Computed values

crystal & space group & theory & cell volume V [Å³] & number of formula units Z \\
\hline
Pd$_{2}$BiTe & P-6m2, No. 187 & r2SCAN+rVV10 & 87.44 & 1 \\